First-principles data

- Co₂NiCdN in P4/mmm, lattice parameters set to Co₂NiZnN values: PBEsol+DMFT electronic specific-heat coefficient γ 39.380 mJ/(mol K²)
- Nb₃MoS₅Se₃ in P3m1: PBEsol+DMFT electronic specific-heat coefficient γ 23.74 mJ/(mol K²)